DFT results

Within HSE06, an O monovacancy in fluorite ceria (remark: a lower state of v_O(0) may be missing; shallow levels aren't counted) is found to have a minimum stable charge of 0 e.
The complex formed by a substitutional Nb impurity at the Zr site and a substitutional Mg impurity at the Zr site in monoclinic zirconia in P2₁/c was studied in HSE06 (remark: shallow levels aren't counted), where its minimum stable charge equals -3 e.
Within HSE06, N on O's site next to Ti on Hf's site in monoclinic HfO2 in P21/c (remark: shallow levels aren't counted) is found to have a minimum stable charge of -3 e.
The complex formed by an As monovacancy and a substitutional Te impurity at the As site in cubic gallium arsenide was studied in HSE06 (remark: the host may rearrange around Te_As–v_As(0); Te_As–v_As can rearrange into a lower defect; shallow levels aren't counted), where its minimum stable charge equals 0 e.